DFT results

r2SCAN with HSE06 band edges gives a Li atom occupying a Mg lattice site in tetragonal TiMgCu2S4 [I-42m] (in the growth regime where the defect forms most readily) a formation energy for EF in the middle of the band gap of 0.14 eV.

r2SCAN+rVV10 with HSE06 band edges predicts that a F atom occupying a Te lattice site in monoclinic ScYRb2Te4 [P2/m] (defect at 2m (0.24, 0, 0.7), formation energy minimized over allowed chemical potentials) has a formation energy for EF in the middle of the band gap of 0.55 eV.

r2SCAN with HSE06 band edges gives La on Ba's site in BaCu6Ge2S8 [Pbcm] (in the growth that favours it most) (remark: further charges may be stable) a formation energy for EF in the middle of the band gap of 0.87 eV.

r2SCAN with HSE06 band edges predicts that Ba vacancy in Ba2SrO3 [Immm] (in the growth that favours it most) has a formation energy for EF in the middle of the band gap of 0.45 eV.